## In3BiS6 in P2_1/m
AMSET without the carriers' screening of phonons (r2SCAN's bands fitted to HSE06's, with spin-orbit coupling) results
AMSET hole drift mobility at T = 900 K: 0.0 cm²/Vs
peak thermoelectric power factor (PF) for holes calculated with AMSET at 900 K: 1.8 μW/(cm K²)
p-type Seebeck coefficient S (10¹⁹ cm⁻³, 900 K, AMSET): 577 μV/K
peak p-type ZT at 900 K with an assumed lattice thermal conductivity: 0.15
AMSET hole mobility along the second-best axis at 900 K: 0.0 cm²/Vs
inverse hole lifetime due to polar phonons in the impurity-free crystal at 900 K: 1064.0 per ps